LiPF6 (R-3) | r²SCAN | ΔE_hull: 0.0 meV per atom | E_coh: 4.24 eV/atom | theoretical density: 2.95 g cm⁻³; vs lab value: density 2.84 g/cm³
MgHgSi2As4 (I-4) | r²SCAN | ΔE_hull: 17 meV per atom | E_coh: 3.11 eV/atom | theoretical density: 5.09 g cm⁻³ | ΔHf (incl. SOC): -0.244 eV/atom